DFT results

Q: What does r²SCAN+rVV10 with HSE06 band edges give for a vacant S site (Va_S) in 4H-SnS2 (2a (0, 0, 0.12)) (remark: further charges may be stable)?
A: The ZPL energy for hole capture by the +1 charge state is 1.22 eV, the Franck–Condon relaxation energy on hole trapping by the +1 charge state is 0.66 eV, the avg. phonon energy (h⁺ capture at q = +1) is 22 meV, the Huang–Rhys factor (lower bound) for hole capture in the +1 charge state is 29.8, the classical barrier for nonradiative hole capture in charge state +1 is 0.12 eV and the PL band maximum ħω_max for radiative capture of a VBM hole in charge state +1 is 0.56 eV.

Q: What does r²SCAN with HSE06 band edges give for a N dopant on an O site (N_O) in Al4Sc2Ba6O15 (#13) (on the 2e position, fractional coordinates 0, 0.72, 0.25) (remark: further charges may be stable)?
A: The E_ZPL (electron capture, initial charge 0) is 3.11 eV, the lattice relaxation energy for electron capture by the 0 charge state is 1.01 eV, the average phonon energy ⟨ħω⟩ for electron trapping at a defect of charge 0 is 63 meV, the lower-bound estimate of the Huang–Rhys parameter S for electron trapping in charge state 0 is 16.0, the classical nonradiative multiphonon (NMP) barrier for electron capture in charge state 0 is 1.10 eV and the emission peak energy for radiative electron capture in charge state 0 is 2.11 eV.

Task: estimate the r²SCAN+rVV10 with HSE06 band edges result for a vacant In site (Va_In) in InBiBa2Se5 (#36) (remark: further charges may be stable).
Answer: ZPL energy for hole capture by the -3 charge state 0.89 eV, Franck–Condon relaxation energy on hole trapping by the -3 charge state 0.33 eV, avg. phonon energy (h⁺ capture at q = -3) 13 meV, Huang–Rhys factor (lower bound) for hole capture in the -3 charge state 25.8, classical barrier for nonradiative hole capture in charge state -3 0.25 eV and PL band maximum ħω_max for radiative capture of a VBM hole in charge state -3 0.57 eV

Q: What does r²SCAN with HSE06 band edges give for a Si dopant on an As site (Si_As) in NASICON-type NaHf2As3O12 (remark: further charges may be stable)?
A: The E_ZPL (electron capture, initial charge 0) is 4.42 eV, the lattice relaxation energy for electron capture by the 0 charge state is 1.48 eV, the average phonon energy ⟨ħω⟩ for electron trapping at a defect of charge 0 is 68 meV, the lower-bound estimate of the Huang–Rhys parameter S for electron trapping in charge state 0 is 21.7, the classical nonradiative multiphonon (NMP) barrier for electron capture in charge state 0 is 1.46 eV and the emission peak energy for radiative electron capture in charge state 0 is 2.94 eV.

Task: estimate the r²SCAN with HSE06 band edges result for interstitial O (O_i) in beta-Zn2P2O7 (#12) (remark: further charges may be stable).
Answer: E_ZPL (electron capture, initial charge -1) 3.64 eV, lattice relaxation energy for electron capture by the -1 charge state 1.68 eV, average phonon energy ⟨ħω⟩ for electron trapping at a defect of charge -1 76 meV, classical nonradiative multiphonon (NMP) barrier for electron capture in charge state -1 0.57 eV, emission peak energy for radiative electron capture in charge state -1 1.95 eV and photoluminescence linewidth at 300 K for recombination of a conduction-band electron with the defect in charge state -1 0.89 eV

Q: What does r²SCAN with HSE06 band edges give for a Nb dopant on a Ti site (Nb_Ti) in TiCa2O4 (#62)?
A: The ZPL energy for hole capture by the 0 charge state is 4.67 eV, the Franck–Condon relaxation energy on hole trapping by the 0 charge state is 1.32 eV, the avg. phonon energy (h⁺ capture at q = 0) is 70 meV, the Huang–Rhys factor (lower bound) for hole capture in the 0 charge state is 18.9 and the PL band maximum ħω_max for radiative capture of a VBM hole in charge state 0 is 3.35 eV.

Task: estimate the r²SCAN with HSE06 band edges result for a C dopant on an O site (C_O) in HfLi2O3 (#15) (8f site, fractional coordinates 0.23, 0.42, 0.51) (remark: further charges may be stable).
Answer: E_ZPL (electron capture, initial charge +4) 3.19 eV, lattice relaxation energy for electron capture by the +4 charge state 1.48 eV, average phonon energy ⟨ħω⟩ for electron trapping at a defect of charge +4 100 meV, lower-bound estimate of the Huang–Rhys parameter S for electron trapping in charge state +4 14.8, classical nonradiative multiphonon (NMP) barrier for electron capture in charge state +4 0.50 eV and emission peak energy for radiative electron capture in charge state +4 1.72 eV

Q: What does r²SCAN with HSE06 band edges give for a Ti antisite on the La site (Ti_La) in TiLa2O5 (#62) (multiplicity 4, Wyckoff letter c, fractional position 0.1, 0.25, 0.22)?
A: The ZPL energy for hole capture by the 0 charge state is 3.72 eV, the Franck–Condon relaxation energy on hole trapping by the 0 charge state is 1.07 eV, the avg. phonon energy (h⁺ capture at q = 0) is 71 meV, the Huang–Rhys factor (lower bound) for hole capture in the 0 charge state is 15.0, the classical barrier for nonradiative hole capture in charge state 0 is 1.65 eV and the PL band maximum ħω_max for radiative capture of a VBM hole in charge state 0 is 2.65 eV.

Task: estimate the r²SCAN+rVV10 with HSE06 band edges result for a vacant Zn site (Va_Zn) in ordered Mg0.5Zn0.5Se (#115).
Answer: E_ZPL (electron capture, initial charge -1) 1.46 eV, lattice relaxation energy for electron capture by the -1 charge state 0.48 eV, average phonon energy ⟨ħω⟩ for electron trapping at a defect of charge -1 26 meV, lower-bound estimate of the Huang–Rhys parameter S for electron trapping in charge state -1 18.2, classical nonradiative multiphonon (NMP) barrier for electron capture in charge state -1 0.50 eV and emission peak energy for radiative electron capture in charge state -1 0.98 eV

Task: estimate the r²SCAN with HSE06 band edges result for a Sr antisite on the Ga site (Sr_Ga) in Ga2Sr3O6 (#139).
Answer: E_ZPL (electron capture, initial charge 0) 1.91 eV, lattice relaxation energy for electron capture by the 0 charge state 1.21 eV, average phonon energy ⟨ħω⟩ for electron trapping at a defect of charge 0 51 meV, lower-bound estimate of the Huang–Rhys parameter S for electron trapping in charge state 0 23.8, classical nonradiative multiphonon (NMP) barrier for electron capture in charge state 0 0.10 eV and emission peak energy for radiative electron capture in charge state 0 0.69 eV

Task: estimate the r²SCAN with HSE06 band edges result for a vacant Ti site (Va_Ti) in TiMg3BaN4 (#8) (remark: further charges may be stable).
Answer: E_ZPL (electron capture, initial charge -2) 1.72 eV, lattice relaxation energy for electron capture by the -2 charge state 0.54 eV, average phonon energy ⟨ħω⟩ for electron trapping at a defect of charge -2 46 meV, lower-bound estimate of the Huang–Rhys parameter S for electron trapping in charge state -2 11.8, classical nonradiative multiphonon (NMP) barrier for electron capture in charge state -2 0.64 eV and emission peak energy for radiative electron capture in charge state -2 1.18 eV

Q: What does r²SCAN+rVV10 with HSE06 band edges give for interstitial Te (Te_i) in ordered CdTe0.875Se0.125 (#216)?
A: The E_ZPL (electron capture, initial charge +1) is 1.11 eV, the lattice relaxation energy for electron capture by the +1 charge state is 0.22 eV, the average phonon energy ⟨ħω⟩ for electron trapping at a defect of charge +1 is 14 meV, the classical nonradiative multiphonon (NMP) barrier for electron capture in charge state +1 is 0.91 eV, the emission peak energy for radiative electron capture in charge state +1 is 0.89 eV and the photoluminescence linewidth at 300 K for recombination of a conduction-band electron with the defect in charge state +1 is 0.25 eV.

Task: estimate the r²SCAN with HSE06 band edges result for a P dopant on a N site (P_N) in BaSi6N8 (#44) (multiplicity 4, Wyckoff letter c, fractional position 0.22, 0, 0.54) (remark: further charges may be stable).
Answer: E_ZPL (electron capture, initial charge +1) 3.47 eV, lattice relaxation energy for electron capture by the +1 charge state 0.60 eV, average phonon energy ⟨ħω⟩ for electron trapping at a defect of charge +1 78 meV, lower-bound estimate of the Huang–Rhys parameter S for electron trapping in charge state +1 7.7 and emission peak energy for radiative electron capture in charge state +1 2.87 eV

Q: What does r²SCAN with HSE06 band edges give for a Li dopant on a Sr site (Li_Sr) in SrGeO3 (#2) (2i Wyckoff site with reduced coordinates (0.42, 0.84, 0.99)) (remark: further charges may be stable)?
A: The E_ZPL (electron capture, initial charge 0) is 3.67 eV, the lattice relaxation energy for electron capture by the 0 charge state is 1.23 eV, the average phonon energy ⟨ħω⟩ for electron trapping at a defect of charge 0 is 55 meV, the lower-bound estimate of the Huang–Rhys parameter S for electron trapping in charge state 0 is 22.5, the classical nonradiative multiphonon (NMP) barrier for electron capture in charge state 0 is 1.21 eV and the emission peak energy for radiative electron capture in charge state 0 is 2.44 eV.

Task: estimate the r²SCAN with HSE06 band edges result for interstitial Y (Y_i) in YCN2F (#11).
Answer: E_ZPL (electron capture, initial charge +2) 2.37 eV, lattice relaxation energy for electron capture by the +2 charge state 1.29 eV, emission peak energy for radiative electron capture in charge state +2 1.09 eV and photoluminescence linewidth at 300 K for recombination of a conduction-band electron with the defect in charge state +2 0.70 eV

Q: What does r²SCAN with HSE06 band edges give for a vacant O site (Va_O) in V2BaTeO8 (#14) (on the 4e position, fractional coordinates 0.37, 0.54, 0.95) (remark: further charges may be stable)?
A: The ZPL energy for hole capture by the +1 charge state is 2.38 eV, the Franck–Condon relaxation energy on hole trapping by the +1 charge state is 0.77 eV, the avg. phonon energy (h⁺ capture at q = +1) is 72 meV, the Huang–Rhys factor (lower bound) for hole capture in the +1 charge state is 10.7, the classical barrier for nonradiative hole capture in charge state +1 is 0.83 eV and the PL band maximum ħω_max for radiative capture of a VBM hole in charge state +1 is 1.60 eV.

Task: estimate the r²SCAN with HSE06 band edges result for F on O's site in Na4Pt3TiO8 (C2/m) (site 8j at 0.04 0.26 0.32).
Answer: ZPL energy for hole capture by the 0 charge state 1.17 eV and classical barrier for nonradiative hole capture in charge state 0 0.00 eV

Task: estimate the r²SCAN with HSE06 band edges result for a vacant Cd site (Va_Cd) in CdGeN2 (#33).
Answer: E_ZPL (electron capture, initial charge -1) 0.90 eV, lattice relaxation energy for electron capture by the -1 charge state 0.56 eV, average phonon energy ⟨ħω⟩ for electron trapping at a defect of charge -1 54 meV, lower-bound estimate of the Huang–Rhys parameter S for electron trapping in charge state -1 10.3 and classical nonradiative multiphonon (NMP) barrier for electron capture in charge state -1 0.05 eV

Q: What does DD-RSH-CAM give for a Cd dopant on a Ga site (Cd_Ga) in wurtzite GaN (#186)?
A: The E_ZPL (electron capture, initial charge 0) is 2.61 eV and the average phonon energy ⟨ħω⟩ for electron trapping at a defect of charge 0 is 58 meV.

Task: estimate the hybrid DFT (HSE06) result for interstitial Al (Al_i) in AlYO3 perovskite (remark: further charges may be stable).
Answer: ZPL energy for hole capture by the +2 charge state 4.72 eV, Franck–Condon relaxation energy on hole trapping by the +2 charge state 1.95 eV, PL band maximum ħω_max for radiative capture of a VBM hole in charge state +2 2.77 eV and full width at half maximum of the emission band at 300 K for hole capture at charge +2 0.85 eV

Task: estimate the r²SCAN+rVV10 with HSE06 band edges result for substitutional Ge (Ge_P) in fibrous red phosphorus (P) (2i Wyckoff site with reduced coordinates (0.29, 0.37, 0.33)).
Answer: E_ZPL (electron capture, initial charge 0) 1.25 eV, lattice relaxation energy for electron capture by the 0 charge state 0.28 eV, average phonon energy ⟨ħω⟩ for electron trapping at a defect of charge 0 24 meV, lower-bound estimate of the Huang–Rhys parameter S for electron trapping in charge state 0 11.2, classical nonradiative multiphonon (NMP) barrier for electron capture in charge state 0 0.86 eV and emission peak energy for radiative electron capture in charge state 0 0.97 eV

Task: estimate the r²SCAN with HSE06 band edges result for a Zr dopant on a Sc site (Zr_Sc) in pretulite (ScPO4) (remark: further charges may be stable).
Answer: ZPL energy for hole capture by the 0 charge state 5.55 eV, Franck–Condon relaxation energy on hole trapping by the 0 charge state 0.66 eV, avg. phonon energy (h⁺ capture at q = 0) 103 meV, Huang–Rhys factor (lower bound) for hole capture in the 0 charge state 6.4 and PL band maximum ħω_max for radiative capture of a VBM hole in charge state 0 4.89 eV

Q: What does r²SCAN+rVV10 with HSE06 band edges give for F on S's site in MoSeS (P-3m1)?
A: The E_ZPL (electron capture, initial charge +1) is 0.69 eV, the lattice relaxation energy for electron capture by the +1 charge state is 0.22 eV, the average phonon energy ⟨ħω⟩ for electron trapping at a defect of charge +1 is 20 meV, the lower-bound estimate of the Huang–Rhys parameter S for electron trapping in charge state +1 is 10.9, the classical nonradiative multiphonon (NMP) barrier for electron capture in charge state +1 is 0.24 eV and the emission peak energy for radiative electron capture in charge state +1 is 0.46 eV.

Q: What does r²SCAN with HSE06 band edges give for interstitial Zn (Zn_i) in ordered Mg0.25Zn0.75Se (#215) (remark: further charges may be stable)?
A: The ZPL energy for hole capture by the 0 charge state is 1.97 eV, the Franck–Condon relaxation energy on hole trapping by the 0 charge state is 0.32 eV, the PL band maximum ħω_max for radiative capture of a VBM hole in charge state 0 is 1.65 eV and the full width at half maximum of the emission band at 300 K for hole capture at charge 0 is 0.32 eV.

Q: What does r²SCAN with HSE06 band edges give for a S dopant on an O site (S_O) in B-type Sc2O3 (#12) (2a (0, 0, 0)) (remark: further charges may be stable)?
A: The E_ZPL (electron capture, initial charge +2) is 3.63 eV, the lattice relaxation energy for electron capture by the +2 charge state is 2.87 eV, the average phonon energy ⟨ħω⟩ for electron trapping at a defect of charge +2 is 39 meV, the lower-bound estimate of the Huang–Rhys parameter S for electron trapping in charge state +2 is 72.8 and the classical nonradiative multiphonon (NMP) barrier for electron capture in charge state +2 is 0.05 eV.

Task: estimate the r²SCAN+rVV10 with HSE06 band edges result for interstitial Se (Se_i) in ordered ZnTe0.5Se0.5 (#122) (remark: further charges may be stable).
Answer: E_ZPL (electron capture, initial charge +2) 2.11 eV, lattice relaxation energy for electron capture by the +2 charge state 0.62 eV, emission peak energy for radiative electron capture in charge state +2 1.49 eV and photoluminescence linewidth at 300 K for recombination of a conduction-band electron with the defect in charge state +2 0.43 eV

Q: What does r²SCAN with HSE06 band edges give for a vacant Sb site (Va_Sb) in FeNbSb half-Heusler?
A: The ZPL energy for hole capture by the -1 charge state is 0.71 eV, the Franck–Condon relaxation energy on hole trapping by the -1 charge state is 0.15 eV, the avg. phonon energy (h⁺ capture at q = -1) is 16 meV, the Huang–Rhys factor (lower bound) for hole capture in the -1 charge state is 9.3, the classical barrier for nonradiative hole capture in charge state -1 is 0.51 eV and the PL band maximum ħω_max for radiative capture of a VBM hole in charge state -1 is 0.55 eV.

Q: What does r²SCAN with HSE06 band edges give for a vacant S site (Va_S) in NbCu3Se2S2 (#35)?
A: The E_ZPL (electron capture, initial charge +1) is 1.32 eV, the lattice relaxation energy for electron capture by the +1 charge state is 0.38 eV, the average phonon energy ⟨ħω⟩ for electron trapping at a defect of charge +1 is 12 meV, the lower-bound estimate of the Huang–Rhys parameter S for electron trapping in charge state +1 is 31.1, the classical nonradiative multiphonon (NMP) barrier for electron capture in charge state +1 is 0.59 eV and the emission peak energy for radiative electron capture in charge state +1 is 0.94 eV.

Q: What does r²SCAN+rVV10 with HSE06 band edges give for a Br dopant on a S site (Br_S) in TlSbP2S6 (#4) (2a (0.33, 0.42, 0.0))?
A: The E_ZPL (electron capture, initial charge 0) is 1.37 eV, the lattice relaxation energy for electron capture by the 0 charge state is 0.98 eV, the average phonon energy ⟨ħω⟩ for electron trapping at a defect of charge 0 is 21 meV, the lower-bound estimate of the Huang–Rhys parameter S for electron trapping in charge state 0 is 47.3 and the classical nonradiative multiphonon (NMP) barrier for electron capture in charge state 0 is 0.04 eV.

Q: What does r²SCAN with HSE06 band edges give for a vacant Al site (Va_Al) in ordered In0.25Al0.75As (#215)?
A: The E_ZPL (electron capture, initial charge -1) is 1.20 eV, the lattice relaxation energy for electron capture by the -1 charge state is 0.18 eV, the average phonon energy ⟨ħω⟩ for electron trapping at a defect of charge -1 is 26 meV, the lower-bound estimate of the Huang–Rhys parameter S for electron trapping in charge state -1 is 6.9, the classical nonradiative multiphonon (NMP) barrier for electron capture in charge state -1 is 1.44 eV and the emission peak energy for radiative electron capture in charge state -1 is 1.02 eV.

Q: What does r²SCAN with HSE06 band edges give for a Fe dopant on a Mg site (Fe_Mg) in InMg2PN4 (#31)?
A: The ZPL energy for hole capture by the 0 charge state is 2.05 eV, the Franck–Condon relaxation energy on hole trapping by the 0 charge state is 0.49 eV, the avg. phonon energy (h⁺ capture at q = 0) is 79 meV, the Huang–Rhys factor (lower bound) for hole capture in the 0 charge state is 6.3, the classical barrier for nonradiative hole capture in charge state 0 is 1.23 eV and the PL band maximum ħω_max for radiative capture of a VBM hole in charge state 0 is 1.56 eV.

Q: What does r²SCAN with HSE06 band edges give for a Ni dopant on a Zn site (Ni_Zn) in Zn2BaSi2O7 (#63)?
A: The E_ZPL (electron capture, initial charge +1) is 3.77 eV, the lattice relaxation energy for electron capture by the +1 charge state is 1.48 eV, the average phonon energy ⟨ħω⟩ for electron trapping at a defect of charge +1 is 63 meV, the lower-bound estimate of the Huang–Rhys parameter S for electron trapping in charge state +1 is 23.4, the classical nonradiative multiphonon (NMP) barrier for electron capture in charge state +1 is 0.89 eV and the emission peak energy for radiative electron capture in charge state +1 is 2.29 eV.